First-principles data

## trigonal LuSnSbO6 in P312, no. 149
r2SCAN meta-GGA results
V_zz at the Sb nucleus: 4.03 ×10²¹ V/m²
quadrupole asymmetry parameter for antimony: 0.00
Sb NQCC (absolute value): 53.0 MHz
position of the highest-frequency peak in the antimony NQR spectrum: 15.9 MHz
V_zz at the O nucleus: -8.83 ×10²¹ V/m²
quadrupole asymmetry parameter for oxygen: 0.59

## CoRh2Se4 in C2/m
r2SCAN meta-GGA results
V_zz at the Co nucleus: 3.75 ×10²¹ V/m²
quadrupole asymmetry parameter for cobalt: 0.06
Co NQCC (absolute value): 38.0 MHz
position of the highest-frequency peak in the cobalt NQR spectrum: 8.15 MHz
V_zz at the Rh nucleus: 3.74 ×10²¹ V/m²
quadrupole asymmetry parameter for rhodium: 0.40